{"formula": "Cu4Si2Sr", "sg": "Cmmm, No. 65", "xc": "r²SCAN", "cell volume V [Å³]": 219.5, "number of formula units Z": 2, "volume per atom [Å³]": 15.68}
{"formula": "CaCdO6WZn", "sg": "R3, No. 146", "xc": "MACE-MPA-0 (machine-learned potential)", "cell volume V (hexagonal axes, Z = 3) [Å³]": 396.6}